- WMo₃S₆Se₂ (No. 44), +5.4% shear strain between [001] and [100]: GFN1-xTB (tight binding) (remark: doubtful: it relaxed to a cell whose proportions differ from the given one's by over 8%) electron effective mass 0.85 m_0
- 2H-BaCoO3 (P63/mmc): r2SCAN+U electron effective mass 19.00 m_0
- Cd₃HgZn₂Te₆ (No. 156): PBEsol electron effective mass 0.04 m_0
- RbKSnO₃ (No. 15): r²SCAN electron effective mass 0.44 m_0
- Ga₂TeSe₂ (No. 9): r2SCAN+rVV10 electron effective mass 0.15 m_0
- TaVO₅ (No. 26), +4.5% biaxial strain in the (001) plane: LAK electron effective mass 1.61 m_0
- Cs₃NaAu₂P₂ (No. 6): r2SCAN+rVV10 electron effective mass 0.52 m_0
- Sc2HfS5 (Cmcm): r²SCAN electron effective mass 0.96 m_0
- Be₃Zn₂SeTe₄ (No. 160): PBEsol electron effective mass 0.18 m_0
- Pb₂Zn₆Se₄Te₃S (No. 42): PBEsol (remark: doubtful: two programs disagree under PBEsol) electron effective mass 0.28 m_0
- BaCuP2O7 (P-1): r²SCAN electron effective mass 24.00 m_0
- Sb₂GeO₅ (No. 36): PBEsol electron effective mass 0.58 m_0